{"formula": "orthorhombic Na2MgSiO4", "sg": "Pna2_1", "xc": "r²SCAN", "shear modulus [GPa]": 35.0, "Young's modulus [GPa]": 91.5, "Poisson ratio": 0.31, "density [g/cm³]": 2.67, "hydrostatic bulk modulus [GPa]": 75.9, "universal anisotropy index": 1.0}